Calculated properties

cubic CuHf2Ru in No. 225; PET-OMat-S (machine-learned potential); unit cell volume (16 atoms): 273.7 Å³
tetragonal Ag2Cu5 in No. 139; DFT (PBEsol); unit cell volume: 180.4 Å³; number of formula units Z: 2